Computed values

We ran r²SCAN+rVV10 on monoclinic Na3Pa2PuTe6 (C2/m, No. 12) and found that its abs(m_spin) on Pa (SOC) is 1.23 μ_B and its abs(m_spin) on Pu (SOC) is 5.07 μ_B. We ran DFT-r2SCAN on triclinic CuF8Hg2Tl (P-1, No. 2) and found that its abs(m_spin) on Cu (SOC) is 0.74 μ_B. When monoclinic Au2GaNiO6 (C2/c, No. 15) is calculated with r²SCAN+U, the abs(m_spin) on Ni (SOC) is 1.00 μ_B. We ran r²SCAN+rVV10 on tetragonal Am2Se4Sr (I-42d, No. 122) and found that its abs(m_spin) on Am (SOC) is 5.85 μ_B, its abs(m_spin) on Se (SOC) is 0.15 μ_B and its total ms (with SOC) is 11.71 μB per formula unit. We ran DFT-r2SCAN on hexagonal Ir6MnW (P-6m2, No. 187) and found that its abs(m_spin) on Mn (SOC) is 3.53 μ_B. We ran r²SCAN+U+rVV10 on rhombohedral AgCrI6Tl2 (R3, No. 146) and found that its abs(m_spin) on Cr (SOC) is 3.20 μ_B and its total ms (with SOC) is 3.03 μB per formula unit. When K4PbPu3O12 (R-3) is calculated with r²SCAN+U, the abs(m_spin) on Pu (SOC) is 1.78 μ_B. We ran r²SCAN+rVV10 on trigonal Cl6KMgNp (P-31c, No. 163) and found that its abs(m_spin) on Np (SOC) is 3.56 μ_B and its total ms (with SOC) is 3.88 μB per formula unit.